Simulation summary

MgNi3Si2 [P63/mmc] | r²SCAN | Ni 3d contribution to N(EF) in states per eV per Ni atom 0.45 | Si 3p contribution to N(EF) in states per eV per Si atom 0.30
ThNiIn [P-62m] | r²SCAN | Th 6d contribution to N(EF) in states per eV per Th atom 0.67 | Th 5f contribution to N(EF) in states per eV per Th atom 0.16 | Ni 3d contribution to N(EF) in states per eV per Ni atom 0.23 | In 5s contribution to N(EF) in states per eV per In atom 0.015 | In 5p contribution to N(EF) in states per eV per In atom 0.28
Gd₃Pd₆Sb₅ [Pmmn] | r²SCAN | Gd 5d contribution to N(EF) in states per eV per Gd atom 0.51 | Gd 4f contribution to N(EF) in states per eV per Gd atom 0.063 | Pd 4d contribution to N(EF) in states per eV per Pd atom 0.24 | Sb 5s contribution to N(EF) in states per eV per Sb atom 0.030 | Sb 5p contribution to N(EF) in states per eV per Sb atom 0.38
La5Pt6In11 [Cmmm] | r²SCAN | La 5d contribution to N(EF) in states per eV per La atom 0.32 | La 4f contribution to N(EF) in states per eV per La atom 0.057 | Pt 5d contribution to N(EF) in states per eV per Pt atom 0.14 | In 5s contribution to N(EF) in states per eV per In atom 0.032 | In 5p contribution to N(EF) in states per eV per In atom 0.17
Co₄RhIr [F-43m] | r²SCAN | Co 3d contribution to N(EF) in states per eV per Co atom 0.57 | Rh 4d contribution to N(EF) in states per eV per Rh atom 0.55 | Ir 5d contribution to N(EF) in states per eV per Ir atom 0.47
Ca₂MnPt₂ [Immm] | r²SCAN | Ca 3d contribution to N(EF) in states per eV per Ca atom 0.32 | Mn 3d contribution to N(EF) in states per eV per Mn atom 0.36 | Pt 5d contribution to N(EF) in states per eV per Pt atom 0.14
YPu₃Te₄ [Cmmm] | r²SCAN+rVV10 | Y 4d contribution to N(EF) in states per eV per Y atom 0.69 | Pu 6d contribution to N(EF) in states per eV per Pu atom 0.43 | Pu 5f contribution to N(EF) in states per eV per Pu atom 1.40 | Te 5s contribution to N(EF) in states per eV per Te atom 0.003 | Te 5p contribution to N(EF) in states per eV per Te atom 0.081
Au₂SiTe₃ [Imm2] | r²SCAN+rVV10 | Au 5d contribution to N(EF) in states per eV per Au atom 0.099 | Si 3p contribution to N(EF) in states per eV per Si atom 0.099 | Te 5s contribution to N(EF) in states per eV per Te atom 0.009 | Te 5p contribution to N(EF) in states per eV per Te atom 0.20
SrAg₆Zn₆ [Immm] | r²SCAN | Sr 4d contribution to N(EF) in states per eV per Sr atom 0.69 | Ag 4d contribution to N(EF) in states per eV per Ag atom 0.041 | Zn 3d contribution to N(EF) in states per eV per Zn atom 0.007
La₅Pd₅Zn₂ [C2/m] | r²SCAN | La 5d contribution to N(EF) in states per eV per La atom 0.82 | La 4f contribution to N(EF) in states per eV per La atom 0.086 | Pd 4d contribution to N(EF) in states per eV per Pd atom 0.11 | Zn 3d contribution to N(EF) in states per eV per Zn atom 0.007
TbCo₂Si₂ [I4/mmm] | r²SCAN | Tb 5d contribution to N(EF) in states per eV per Tb atom 0.47 | Co 3d contribution to N(EF) in states per eV per Co atom 0.59 | Si 3p contribution to N(EF) in states per eV per Si atom 0.17
TbNi2B2 [C2/c] | r²SCAN | Tb 5d contribution to N(EF) in states per eV per Tb atom 0.55 | Ni 3d contribution to N(EF) in states per eV per Ni atom 0.44 | B 2p contribution to N(EF) in states per eV per B atom 0.29
iridium (Ir) [R-3m] | r²SCAN | Ir 5d contribution to N(EF) in states per eV per Ir atom 0.97
LaSeS [P4/nmm] | r²SCAN | La 5d contribution to N(EF) in states per eV per La atom 0.088 | La 4f contribution to N(EF) in states per eV per La atom 0.027 | Se 4p contribution to N(EF) in states per eV per Se atom 0.30 | S 3p contribution to N(EF) in states per eV per S atom 0.013
TaNi4Ga [C2/m] | r²SCAN | Ta 5d contribution to N(EF) in states per eV per Ta atom 0.58 | Ni 3d contribution to N(EF) in states per eV per Ni atom 0.37 | Ga 4s contribution to N(EF) in states per eV per Ga atom 0.024 | Ga 4p contribution to N(EF) in states per eV per Ga atom 0.17
ZrTi₂PdO [I4/mcm] | r²SCAN | Zr 4d contribution to N(EF) in states per eV per Zr atom 0.76 | Ti 3d contribution to N(EF) in states per eV per Ti atom 0.82 | Pd 4d contribution to N(EF) in states per eV per Pd atom 0.25 | O 2p contribution to N(EF) in states per eV per O atom 0.030
Sc₆C₂NSe₃ [C2/m] | r²SCAN | Sc 3d contribution to N(EF) in states per eV per Sc atom 0.40 | C 2p contribution to N(EF) in states per eV per C atom 0.038 | N 2p contribution to N(EF) in states per eV per N atom 0.026 | Se 4p contribution to N(EF) in states per eV per Se atom 0.043
Sc₄SbSe₂ [Cmcm] | r²SCAN | Sc 3d contribution to N(EF) in states per eV per Sc atom 0.94 | Sb 5s contribution to N(EF) in states per eV per Sb atom 0.006 | Sb 5p contribution to N(EF) in states per eV per Sb atom 0.054 | Se 4p contribution to N(EF) in states per eV per Se atom 0.043
Am₂O₂Cl [P-3m1] | r²SCAN | Am 6d contribution to N(EF) in states per eV per Am atom 0.15 | Am 5f contribution to N(EF) in states per eV per Am atom 2.47 | O 2p contribution to N(EF) in states per eV per O atom 0.17 | Cl 3p contribution to N(EF) in states per eV per Cl atom 0.057
SmCuSb₂ [P4/nmm] | r²SCAN | Sm 5d contribution to N(EF) in states per eV per Sm atom 0.25 | Cu 3d contribution to N(EF) in states per eV per Cu atom 0.10 | Sb 5s contribution to N(EF) in states per eV per Sb atom 0.027 | Sb 5p contribution to N(EF) in states per eV per Sb atom 0.35
MgIn₂Al [I-4m2] | r²SCAN | In 5s contribution to N(EF) in states per eV per In atom 0.13 | In 5p contribution to N(EF) in states per eV per In atom 0.31 | Al 3p contribution to N(EF) in states per eV per Al atom 0.31
VCrSi₄ [P2] | r²SCAN | V 3d contribution to N(EF) in states per eV per V atom 0.65 | Cr 3d contribution to N(EF) in states per eV per Cr atom 0.71 | Si 3p contribution to N(EF) in states per eV per Si atom 0.048
La₂Fe [C2/m] | r²SCAN | La 5d contribution to N(EF) in states per eV per La atom 0.94 | La 4f contribution to N(EF) in states per eV per La atom 0.088 | Fe 3d contribution to N(EF) in states per eV per Fe atom 0.39
La₂Rh₃GeSi₄ [P-4m2] | r²SCAN | La 5d contribution to N(EF) in states per eV per La atom 0.61 | La 4f contribution to N(EF) in states per eV per La atom 0.068 | Rh 4d contribution to N(EF) in states per eV per Rh atom 0.36 | Ge 4s contribution to N(EF) in states per eV per Ge atom 0.093 | Ge 4p contribution to N(EF) in states per eV per Ge atom 0.19 | Si 3p contribution to N(EF) in states per eV per Si atom 0.32
VRh5Zn4 [P4/mmm] | r²SCAN | V 3d contribution to N(EF) in states per eV per V atom 1.51 | Rh 4d contribution to N(EF) in states per eV per Rh atom 0.61 | Zn 3d contribution to N(EF) in states per eV per Zn atom 0.017
La5NSe4 [I4/mmm] | r²SCAN+rVV10 | La 5d contribution to N(EF) in states per eV per La atom 0.69 | La 4f contribution to N(EF) in states per eV per La atom 0.13 | N 2p contribution to N(EF) in states per eV per N atom 0.052 | Se 4p contribution to N(EF) in states per eV per Se atom 0.065
IrBiSb [P2₁/c] | r²SCAN | Ir 5d contribution to N(EF) in states per eV per Ir atom 0.16 | Bi 6s contribution to N(EF) in states per eV per Bi atom 0.013 | Bi 6p contribution to N(EF) in states per eV per Bi atom 0.11 | Sb 5s contribution to N(EF) in states per eV per Sb atom 0.011 | Sb 5p contribution to N(EF) in states per eV per Sb atom 0.11
MgAl [P4/mmm] | r²SCAN | Al 3p contribution to N(EF) in states per eV per Al atom 0.43
V₃Rh₄Ga [P2₁] | r²SCAN | V 3d contribution to N(EF) in states per eV per V atom 0.82 | Rh 4d contribution to N(EF) in states per eV per Rh atom 0.23 | Ga 4s contribution to N(EF) in states per eV per Ga atom 0.027 | Ga 4p contribution to N(EF) in states per eV per Ga atom 0.12
Ni₆Ge₂As [P-62m] | r²SCAN | Ni 3d contribution to N(EF) in states per eV per Ni atom 0.22 | Ge 4s contribution to N(EF) in states per eV per Ge atom 0.038 | Ge 4p contribution to N(EF) in states per eV per Ge atom 0.17 | As 4s contribution to N(EF) in states per eV per As atom 0.019 | As 4p contribution to N(EF) in states per eV per As atom 0.14
MnRh₅Zn₄ [P4/mmm] | r²SCAN | Mn 3d contribution to N(EF) in states per eV per Mn atom 0.47 | Rh 4d contribution to N(EF) in states per eV per Rh atom 0.76 | Zn 3d contribution to N(EF) in states per eV per Zn atom 0.023
Sr2CoGa3 [P63/mmc] | r²SCAN | Sr 4d contribution to N(EF) in states per eV per Sr atom 0.31 | Co 3d contribution to N(EF) in states per eV per Co atom 0.86 | Ga 4s contribution to N(EF) in states per eV per Ga atom 0.058 | Ga 4p contribution to N(EF) in states per eV per Ga atom 0.33